Bi4Sb3Te (Pm) by r²SCAN+rVV10 => average Bi Bader charge 0.33 e, average Sb Bader charge -0.29 e, average Te Bader charge -0.47 e
Mg₁₆PtZn₁₂ (No. 8) by r²SCAN => average Mg Bader charge 1.44 e, average Pt Bader charge -3.12 e, average Zn Bader charge -1.66 e
BaTe₂O₆ (No. 63) by r²SCAN => average Ba Bader charge 1.70 e, average Te Bader charge 2.90 e, average O Bader charge -1.25 e
Hf₅Co₆Zn (No. 71) by r²SCAN => average Hf Bader charge 1.42 e, average Co Bader charge -1.17 e, average Zn Bader charge -0.05 e
Ce₃MnBi₅ (No. 193) by r²SCAN+rVV10 => average Ce Bader charge 1.38 e, average Mn Bader charge 0.66 e, average Bi Bader charge -0.96 e
SrLaAgSe2S (Cmcm) by r²SCAN+rVV10 => average Ag Bader charge 0.15 e, average Sr Bader charge 1.55 e, average La Bader charge 1.83 e, average Se Bader charge -1.17 e, average S Bader charge -1.20 e
YSc2Ag2 (P4/mbm) by r²SCAN => average Y Bader charge 0.99 e, average Sc Bader charge 1.39 e, average Ag Bader charge -1.88 e
Ti₂MnNiRh₂Al₂ (No. 115) by r²SCAN => average Ti Bader charge 1.42 e, average Mn Bader charge -0.79 e, average Ni Bader charge -0.97 e, average Rh Bader charge -2.26 e, average Al Bader charge 1.71 e
C₃₄H₂₆F₂N₁₀O₄Pd (No. 2) by r²SCAN+rVV10 => average Pd Bader charge 0.83 e, average C Bader charge 0.15 e, average O Bader charge -0.52 e, average N Bader charge -0.48 e, average H Bader charge 0.09 e, average F Bader charge -0.69 e
LaYPd₄Ga₂ (No. 187) by r²SCAN => average La Bader charge 1.54 e, average Y Bader charge 1.77 e, average Pd Bader charge -0.92 e, average Ga Bader charge 0.19 e
Y2Mg2Cu (Ibam) by r²SCAN => average Y Bader charge 0.94 e, average Mg Bader charge 0.09 e, average Cu Bader charge -2.06 e
Ag₂TiSiO₅ (No. 129) by r²SCAN => average Ag Bader charge 0.69 e, average Ti Bader charge 2.28 e, average Si Bader charge 3.32 e, average O Bader charge -1.40 e